First-principles data

Q: What does DFT-PBE give for AlGa [R-3m] (remark: doubtful: it includes the strain energy of another functional's geometry)?
A: The energy per atom referenced to the Cmmm structure is 7.11 meV per atom.

Q: What does r²SCAN+rVV10 give for SnMgFr2Te4 [I-42m]?
A: The formation enthalpy is -0.9 eV/atom.

Q: What does hybrid DFT (HSE06) give for La2ZrSeS4 [Pbam]?
A: The calculated Eg (direct) is 0.68 eV.

Q: What does r²SCAN+rVV10 give for Rb2BeTiO4 [Cc]?
A: The D_calc is 4.07 g/cm³, the decomposition energy ΔEd (compound minus competing phases) is 41 meV per atom and the cohesive energy Ec is 5.46 eV/atom.

Q: What does DFT-PBEsol give for MgTi2 [P6_3/mmc] (in the Ti2Ga lattice) (remark: doubtful)?
A: The magnetic moment is 0.1 Bohr magnetons per atom.

Q: What does GLLB-SC give for MgZnSSe [P3m1]?
A: The calculated Eg is 3.2 eV.

Q: What does DFT-PBEsol give for YCa2F7 [C2/c]?
A: The magnetic moment is 0.0 Bohr magnetons per atom.

Q: What does rVV10 give for NbWTa2S3Te3Se2 [P3m1] (2 + 2 superlattice)?
A: The electronic DOS in a window of about ±0.4 eV centered on the Fermi energy is 0.637 states/eV per atom.

Q: What does DFT (LDA) give for VF2 [Fm-3m]?
A: The magnetic moment is 1.0 Bohr magnetons per atom.

Task: estimate the PBEsol result for Si: the Si(001) surface with 3 Cl added and 2 Si removed, structure f3aed0.
Answer: E − E_initial 0.22 eV

Q: What does DFT (LDA) give for NaCl-type KH?
A: The calculated Eg^dir is 3.032 eV.

Task: estimate the DFT (r2SCAN) result for TiPbBa2O6 [Pmm2] (-1.2% axial strain in the [100] direction).
Answer: calculated Eg 0.6 eV